First-principles data

Calculations on NaPu3Cl8 in R-3m with r2SCAN+rVV10 yield a closest Pu–Cl contact distance of 2.93 Å and a closest Na–Cl contact distance of 2.94 Å.